{"formula": "Ca4 Cd1 Se6 Sr1", "sg": "#12", "case": "(010) plane strained biaxially by -3.6%", "xc": "PET-OMat-S (machine-learned potential)", "mean atomic volume [Å^3/atom]": 26}
{"formula": "Pb4 S1 Se3", "sg": "#47", "xc": "PBEsol", "wavenumber of the lowest-lying optical phonon at the Brillouin zone centre (negative if imaginary) [1/cm]": 22.45}
{"formula": "F1 S1 Sr1", "sg": "#12", "xc": "PET-MAD-S 1.6 (machine-learned potential)", "mean atomic volume [Å^3/atom]": 20}
{"formula": "Al4SbAs3", "sg": "P-43m", "case": "interstitial As, in the growth that favours it most", "xc": "r2SCAN+rVV10 with HSE06 band edges", "formation energy in the +1 charge state with the Fermi level at the valence band maximum [eV]": 2.91, "formation energy in the 0 charge state with the Fermi level at the valence band maximum [eV]": 3.85, "formation energy in the -1 charge state with the Fermi level at the valence band maximum [eV]": 4.80}
{"formula": "Ca1 Ir1 Sn2", "sg": "#63", "xc": "LDA", "density of states within about 0.2 eV of the Fermi energy [states/eV per atom]": 0.392}
{"formula": "Ir3 Ti2 Zr3", "sg": "#193", "case": "neutral Ti-on-Ir antisite, 32-atom host supercell, chemical potentials taken from the elemental phases", "xc": "r2SCAN+SOC", "remark": "doubtful: it includes the strain energy of another functional's geometry", "E_f [eV]": 3.0}
{"formula": "O12 P4 V1", "sg": "#12", "xc": "r2SCAN+U", "Curie-Weiss temperature θCW [K]": -2.3}
{"formula": "AgGeO(AsO4)", "sg": "C2/c", "xc": "r²SCAN", "mean onsite force constant of the silver atoms [N/m]": 85, "mean onsite force constant of the germanium atoms [N/m]": 368, "mean onsite force constant of the arsenic atoms [N/m]": 728, "mean onsite force constant of the oxygen atoms [N/m]": 259}
{"formula": "WO2 (tungsten dioxide)", "sg": "#60", "xc": "r²SCAN", "formation energy from the elements [eV per atom]": -2.1, "experimental value": "WO2 (P21/c): formation enthalpy = -563 kJ/mol (298 K)"}
{"formula": "Mg1 Te4 Zn3", "sg": "#121", "case": "temperature: 300, bands: hse06, carriers: electrons, doping: 18", "xc": "AMSET without the carriers' screening of phonons (r2SCAN's bands fitted to HSE06's, with spin-orbit coupling)", "μn at room temperature from AMSET [cm²/(V s)]": 437, "second-best-axis μn at room temperature computed with AMSET [cm²/(V s)]": 435, "Fröhlich scattering fraction for electrons in the impurity-free crystal at room temperature [%]": 97, "polar optical phonon scattering rate of electrons in the pure crystal at room temperature [per ps]": 26.6, "μe (AMSET, n = 10¹⁸ cm⁻³, T = 300 K) [cm²/(V s)]": 294, "electronic conductivity at room temperature for an n-type carrier density of 10¹⁸/cm³ (AMSET) [S/cm]": 47}
{"formula": "B2 KCl", "sg": "Pm-3m", "xc": "r2SCAN+rVV10", "effective mass of electrons [m0]": 0.41, "experimental value": "KCl (Fm-3m): electron mass = 0.922 m_e (polaron mass, cyclotron resonance)"}
{"formula": "pyrochlore calcium pyroantimonate", "xc": "r²SCAN", "closest Sb–O contact distance [angstrom]": 1.98, "closest Ca–O contact distance [angstrom]": 2.24}